Simulation summary

1. lanthanum iron nickel silicide (La<sub>2</sub>FeNiSi<sub>4</sub>) (Amm2): r2SCAN meta-GGA resistivity times mean free path along worst axis 32.2 ×10⁻¹⁶ Ω m²
2. thallium lead neptunium oxide (TlPb<sub>2</sub>NpO<sub>8</sub>) (Cmmm): r2SCAN meta-GGA resistivity times mean free path along worst axis 81.4 ×10⁻¹⁶ Ω m², spin polarisation of current 10 %
3. potassium sodium zinc fluoride (KNa<sub>2</sub>ZnF<sub>6</sub>) (P2<sub>1</sub>/c): r2SCAN meta-GGA resistivity times mean free path along worst axis 334 ×10⁻¹⁶ Ω m², spin polarisation of current -100 %
4. titanium silicide (Ti<sub>2</sub>Si) (P6<sub>3</sub>/mmc): r2SCAN meta-GGA resistivity times mean free path along worst axis 227 ×10⁻¹⁶ Ω m²
5. intermetallic LaMgIn (P-62m): r2SCAN meta-GGA resistivity times mean free path along worst axis 219 ×10⁻¹⁶ Ω m²
6. Ni<sub>4</sub>Ge<sub>3</sub>As<sub>9</sub> (Cm): r2SCAN meta-GGA resistivity times mean free path along worst axis 74.2 ×10⁻¹⁶ Ω m²
7. La2NiAg (P21/m): r2SCAN meta-GGA resistivity times mean free path along worst axis 24.9 ×10⁻¹⁶ Ω m²
8. lanthanum iridium palladium germanide (LaIrPdGe<sub>2</sub>) (P4/nmm): r2SCAN meta-GGA resistivity times mean free path along worst axis 47.4 ×10⁻¹⁶ Ω m²
9. intermetallic Ba<sub>3</sub>Pt<sub>7</sub>Cu<sub>2</sub> (R-3m): r2SCAN meta-GGA resistivity times mean free path along worst axis 51.8 ×10⁻¹⁶ Ω m²
10. VRh5Ir6 (Immm): r2SCAN meta-GGA resistivity times mean free path along worst axis 9.71 ×10⁻¹⁶ Ω m²
11. palladium vanadium sulfide (PdV<sub>3</sub>S<sub>6</sub>) (P-1): r2SCAN meta-GGA resistivity times mean free path along worst axis 109 ×10⁻¹⁶ Ω m²
12. intermetallic NdPtIn (P-62m): r2SCAN meta-GGA resistivity times mean free path along worst axis 23.1 ×10⁻¹⁶ Ω m²
13. intermetallic Mg<sub>8</sub>Pd<sub>2</sub>Sn (C2/m): r2SCAN meta-GGA resistivity times mean free path along worst axis 21.8 ×10⁻¹⁶ Ω m²
14. gadolinium rhodium silicide (GdRhSi<sub>3</sub>) (I4mm): r2SCAN meta-GGA resistivity times mean free path along worst axis 27.1 ×10⁻¹⁶ Ω m²
15. intermetallic Nb<sub>6</sub>MnRu (I4/mmm): r2SCAN meta-GGA resistivity times mean free path along worst axis 24.6 ×10⁻¹⁶ Ω m²
16. Te<sub>3</sub>Se (Cmmm): r2SCAN+rVV10 resistivity times mean free path along worst axis 7.16 ×10⁻¹⁶ Ω m²
17. LaMg11Cu (C2/m): r2SCAN meta-GGA resistivity times mean free path along worst axis 28.0 ×10⁻¹⁶ Ω m²
18. strontium silver antimonide (SrAg<sub>3</sub>Sb<sub>2</sub>) (C2/m): r2SCAN+rVV10 resistivity times mean free path along worst axis 86.1 ×10⁻¹⁶ Ω m²
19. intermetallic Zr<sub>2</sub>Zn<sub>2</sub>Ga (P4/mbm): r2SCAN meta-GGA resistivity times mean free path along worst axis 27.8 ×10⁻¹⁶ Ω m²
20. Ru2AlP (Cmcm): r2SCAN meta-GGA resistivity times mean free path along worst axis 23.0 ×10⁻¹⁶ Ω m²
21. HfTaNi4 (Imma): r2SCAN meta-GGA resistivity times mean free path along worst axis 29.6 ×10⁻¹⁶ Ω m²
22. intermetallic BaCuIn<sub>2</sub>Sn (I4mm): r2SCAN meta-GGA resistivity times mean free path along worst axis 30.3 ×10⁻¹⁶ Ω m²
23. Mg3In4Ga (I4/mmm): r2SCAN meta-GGA resistivity times mean free path along worst axis 15.3 ×10⁻¹⁶ Ω m²
24. yttrium silver aluminum silicide (Y<sub>3</sub>AgAl<sub>3</sub>Si<sub>2</sub>) (P-62m): r2SCAN meta-GGA resistivity times mean free path along worst axis 33.8 ×10⁻¹⁶ Ω m²